Computed values

crystal	space group	system	method	cleaving energy [J m-2]
In2TeSe	R3m	sheet, 3 layers	MACE-MPA-0+D3(BJ) (machine-learned potential)	0.3